Calculated properties

AlY₄TeSe₂ (P2/m, #10) was studied in r2SCAN+rVV10, where its mean net atomic charge of Y from Bader analysis equals 1.63 e, its mean net atomic charge of Al from Bader analysis equals -1.86 e, its mean net atomic charge of Te from Bader analysis equals -1.50 e and its mean net atomic charge of Se from Bader analysis equals -1.57 e.
Within r2SCAN, Ga₃Cu₇Y₂ (P2/m, #10) is found to have an imaginary part of the interband dielectric function at 3 eV of 11 and an imaginary part of the interband dielectric function at 5 eV of 7.8.
In experiments on ZnO (P63mc), the electronic permittivity is 3.72 (wurtzite, low temperature). Within HSE06, on the structure from B3LYP, ZnO (zinc oxide) is found to have an electronic contribution to the relative permittivity at the HSE06 level of 3.77.
Ru₂ScGe (P4/mmm, #123) was studied in r2SCAN, where its electronic density of states at the Fermi level N(EF) equals 0.45 per eV per atom.
La2Rh4GaAs3 (P-4m2) was studied in r2SCAN, where its maximum ρλ over the transport axes equals 70.8 ×10⁻¹⁶ Ω m².
Within r2SCAN, InGa2F9 (P321) is found to have a conduction-band effective mass parallel to the ab plane of 0.55 m_0 and an effective mass of electrons along the crystallographic c axis of 0.49 m_0.
Within LDA, a substitutional Ir impurity at the Bi site in trirutile-type Bi₂MgO₆ (1 out of 8) is found to have a calculated ε(lowest unoccupied) − ε(highest occupied) of 0.000 eV.
Within r2SCAN+U, Sr3NiIrO6 (R-3c) is found to have an Ir–O nearest-neighbor distance of 2.02 angstrom, a Ni–O nearest-neighbor distance of 2.18 angstrom and a Sr–O nearest-neighbor distance of 2.48 angstrom.